DFT results

- YAgTe₂ (space group P3̄m1), temperature: 300, carriers: holes, doping: 19: r²SCAN ratio of POP to total scattering rate for holes in the pristine crystal at T = 300 K 95 %, polar optical phonon scattering rate of holes in the pure crystal at 300 K 54.9 per ps, deformation potential E_def of the valence band 2.1 eV, AMSET input high-frequency relative permittivity 11.2
- corundum-type Mg4Ta2O9 (space group P-3c1), temperature: 300, bands: hse06, carriers: holes, doping: 19: AMSET (r2SCAN's bands fitted to HSE06's, with spin-orbit coupling) ratio of POP to total scattering rate for holes in the pristine crystal at T = 300 K 94 %, polar optical phonon scattering rate of holes in the pure crystal at 300 K 49.6 per ps, μp from AMSET at 300 K and 10¹⁹ holes/cm³ 11 cm2/V·s, hole conductivity σp from AMSET (10¹⁹ holes/cm³, 300 K) 18 S/cm, p-type Seebeck coefficient S (10¹⁹ cm⁻³, 300 K, AMSET) 402 μV K⁻¹